Computed values

formula & symmetry & system & functional & remark & result \\
\hline
Sr$_3$MoN$_4$ & C2/c, monoclinic & - & DFT (r2SCAN) & - & highest longitudinal-optic (LO) polar mode frequency 871 cm⁻¹ \\
Y$_4$Rh$_7$Ge$_6$ & Cmmm, orthorhombic & - & DFT (r2SCAN) & - & rigidity modulus 78 GPa; elastic modulus 198 GPa \\
BaGaSbO5 & C2/c & - & DFT (r2SCAN) & - & splitting of the top two valence bands 0.10 eV \\
MgRuTaO$_6$ & P4$_2$nm, tetragonal & - & DFT (r2SCAN) & - & energy above the convex hull 35 meV per atom; cohesive energy per atom 5.97 eV atom⁻¹; density 6.72 g/cc; energy of formation including the spin-orbit interaction -2.299 eV atom⁻¹ \\
Sr$_2$CaNi$_9$ & R-3m, rhombohedral & - & DFT (r2SCAN) & - & principal component of the electric field gradient at the strontium site -1.41 ×10²¹ V/m²; η$_Q$(Sr) 0.00; Sr quadrupolar coupling constant C$_Q$ (absolute value) 10.4 MHz; highest zero-field quadrupole resonance frequency of the Sr nuclei 1.73 MHz; principal component of the electric field gradient at the calcium site 3.29 ×10²¹ V/m²; η$_Q$(Ca) 0.00 \\
NaLiBeF$_4$ & Pnma, orthorhombic & - & DFT (r2SCAN) & - & formation energy from the elements -3.29 eV atom⁻¹ \\
Ca4Al6O13 & I-43m & holes & HSE06+SOC & The holes are so heavy that they may hop rather than move in bands, which the calculation assumes & thermopower S with 1e+18 carriers/cm³ at room temperature 826 μV K⁻¹; thermopower S with 1e+19 carriers/cm³ at room temperature 628 μV K⁻¹; thermopower S with 1e+20 carriers/cm³ at room temperature 430 μV K⁻¹; thermopower S with 1e+21 carriers/cm³ at room temperature 229 μV K⁻¹ \\
Mg3Fe2O7 & Cmc21 & - & hybrid DFT (HSE06) & - & calculated direct gap E$_g$^dir 1.50 eV \\
CrB$_3$ & R-3m, rhombohedral & keeping the VB$_3$ lattice & DFT-PBEsol & - & calculated bandgap 0.00 eV \\
Nb$_{12}$Zn$_3$Sn & Pmmm, orthorhombic & - & DFT (r2SCAN) & - & volume-normalized absorption cross section of a small nanosphere in water (400–700 nm) 12 μm²/μm³; volume-normalized absorption cross section of a small nanosphere in water (700–1350 nm) 4.1 μm²/μm³ \\
wurtzite AlN & P63mc & Ti on Al's site next to Zr on Al's site & DFT (r2SCAN) & - & (2+/+) level relative to the valence band maximum 2.42 eV; (+/0) level relative to the valence band maximum 3.41 eV; (0/−) level relative to the valence band maximum 4.14 eV; (−/2−) level relative to the valence band maximum 4.94 eV \\
LaAl3Ge3 & R-3 & - & DFT (r2SCAN) & - & shortest Al–Ge distance 2.53 Å; shortest La–Ge distance 3.08 Å \\
YNbN$_2$ & P6$_3$/mmc, hexagonal & +1.5% equibiaxial strain in (0001) & PET-OMAD-S (machine-learned potential) & - & lowest q = 0 optical phonon frequency ν$_{opt}$ (minus sign if imaginary) 116.3 cm⁻¹ \\
Fe14AlSi & P4/mmm & - & r2SCAN+SOC & - & MCA constant 0.084 MJ/m³; magnetocrystalline energy 0.0070 meV per magnetic atom; spin magnetisation 2.20 T \\
FeZn$_{13}$ & C2/m, monoclinic & - & DFT (r2SCAN) & - & CIELAB lightness L* 86; CIE a* 0.00; CIE b* -1; chroma C* 1 \\
RuSn$_2$ (1 0 0) & I4/mcm, tetragonal & 6.4-Å-thick slab & r2SCAN+SOC & - & WF 4.06 eV \\
NaTlReCl$_6$ & P-31c, trigonal & - & r2SCAN+rVV10 shifted to the HSE06 gap & - & photon energy at which the direct absorption coefficient reaches 1 μm⁻¹ 2.90 eV; calculated blueshift of the absorption onset from the bandgap 0.09 eV; photon energy at which the direct absorption coefficient reaches 10 μm⁻¹ 3.07 eV; direct absorption coefficient at 589 nm 0.00 per μm; photovoltaic efficiency limit of a 0.5 μm film from direct optical transitions 4.8 % \\
NiAs-type nickel bismuthide & - & - & DFT (r2SCAN) & - & average partial charge on nickel by Bader partitioning -0.18 e; average partial charge on bismuth by Bader partitioning 0.18 e \\
amorphous 67SnO$_2$–26ZnO–7WO$_3$ (mol%) & - & - & r2SCAN+rVV10 & a learned potential made the glass; this method failed its lab check; its conductivities tend to be low & κ$_{AF}$(100 K) 0.419 W/m-K; κ$_{AF}$(150 K) 0.552 W/m-K; κ$_{AF}$(200 K) 0.643 W/m-K; κ$_{AF}$(250 K) 0.706 W/m-K; κ$_{AF}$(400 K) 0.805 W/m-K; κ$_{AF}$(500 K) 0.835 W/m-K \\
LaVO4 & P21/c & Sn substituting for V, 1 in 4 & r2SCAN+D3(BJ)-ATM & - & ΔE$_{sub}$ 6.73 eV \\
Y3ScO6 & Cmc21 & Y vacancy, site 8b at 0.2 0.39 0.05 & r2SCAN with HSE06 band edges & - & unpaired electron count at charge +2 1; unpaired electron count at charge +1 0.00; unpaired electron count at charge 0 1; unpaired electron count at charge -1 0.00; unpaired electron count at charge -3 0.00 \\
La3Y5O12 & P1 & - & DFT (r2SCAN) & signs depend on the cell's orientation & electronic contribution to the electro-optic coefficient r11 0.09 pm/V; electronic contribution to the electro-optic coefficient r43 -0.13 pm/V; electronic contribution to the electro-optic coefficient r22 0.10 pm/V; electronic contribution to the electro-optic coefficient r32 -0.12 pm/V; electronic contribution to the electro-optic coefficient r13 0.01 pm/V; electronic contribution to the electro-optic coefficient r53 -0.06 pm/V \\
vanadium(IV) oxide & C2/m, monoclinic & - & r2SCAN+U shifted to the HSE06 gap & - & calculated blueshift of the absorption onset from the bandgap 0.00 eV; photon energy at which the direct absorption coefficient reaches 10 μm⁻¹ 2.68 eV; direct absorption coefficient at 589 nm 4.6 per μm; photovoltaic efficiency limit of a 0.5 μm film from direct optical transitions 24.4 % \\
Ca$_4$SnS$_5$ & I4, tetragonal & - & hybrid DFT (HSE06) & - & calculated bandgap 2.12 eV \\